{"formula": "C₁₁H₇Co₂N₃O₇", "sg": "#2", "xc": "r2SCAN+rVV10", "net magnetization [T]": 0.12}
{"formula": "Zn₂Ca₂Ge", "sg": "#12", "xc": "r²SCAN", "incompressibility [GPa]": 48}
{"formula": "Si₃As₄", "sg": "#121", "xc": "r2SCAN+rVV10", "incompressibility [GPa]": 64}
{"formula": "(510) Ni₇Co₃ surface", "sg": "#12", "case": "Ni7Co3-terminated, with Ni7Co3 beneath", "xc": "r²SCAN", "WF [eV]": 4.94}
{"formula": "TiSi₃NbC₅", "sg": "#156", "xc": "HSE", "theoretical energy gap [eV]": 0.00}
{"formula": "SiO₂", "sg": "#122", "case": "T/K = 600", "xc": "r²SCAN", "C_V [MJ/(m³ K)]": 2.30}
{"formula": "FeMnF₅", "sg": "#15", "case": "double counting: following, kelvin: 600", "xc": "PBEsol+DMFT at 600 K", "proportion of states on the magnetic ions at the poorer edge of the DMFT band gap, defined as 0 if the gap is absent or set by a broad band [%]": 25}
{"formula": "MoIn₂SbO₈", "sg": "#65", "xc": "HSE", "ε_∞": 4.63, "index of refraction (n)": 2.15, "birefringence": 0.314, "normal-incidence reflectivity from ε_∞": 0.134, "electronic polarizability [Å³ per formula unit]": 19.1}
{"formula": "Pt6InSn", "sg": "Fm-3m", "case": "(331) surface", "xc": "r²SCAN", "surface energy per unit area [J m-2]": 1.65}
{"formula": "Y2Pd3AlGe4", "sg": "P-4m2", "xc": "r²SCAN", "nearest-neighbour Pd–Ge distance [Å]": 2.43, "nearest-neighbour Al–Ge distance [Å]": 2.58, "nearest-neighbour Y–Ge distance [Å]": 3.07}
{"formula": "MoHf₂Si₂", "sg": "#12", "xc": "GGA-PBEsol", "average DOS within approximately ±0.2 eV of the Fermi level [states/eV per atom]": 0.511}
{"formula": "Ca2Pd4GeP3", "sg": "P-4m2", "xc": "r²SCAN", "R at λ = 450 nm [%]": 36, "R at λ = 550 nm [%]": 58, "R at λ = 633 nm [%]": 64, "R at λ = 650 nm [%]": 65}
{"formula": "C₁₅H₁₅BrO₃", "sg": "#4", "xc": "r2SCAN+rVV10 shifted to the HSE06 gap", "refractive index n (λ → ∞)": 1.71, "ε_∞": 2.94, "refractive index at a wavelength of 589 nm": 1.75, "double refraction at long wavelengths": 0.215, "optical birefringence at 589 nm": 0.250, "V-number": 26}
{"formula": "Heusler FeCo2Ge", "sg": "Fm-3m", "xc": "MS0", "volume [Å3/atom]": 11.5}
{"formula": "Hf₂AsS₂", "sg": "#166", "xc": "r2SCAN+rVV10", "DOS at E_F with SOC [per eV per atom]": 0.32}
{"formula": "InSb–InSb₀.₈₇₅As₀.₁₂₅ heterointerface, strained to InSb (001)", "xc": "HSE06 + SOC", "remark": "a layer has next to no gap", "conduction-band offset (InSb0.875As0.125 minus InSb) [eV]": -0.180, "valence-band offset (InSb minus InSb0.875As0.125) [eV]": 0.00683, "theoretical bandgap of InSb [eV]": 0.0771, "theoretical bandgap of InSb0.875As0.125 [eV]": -0.0965}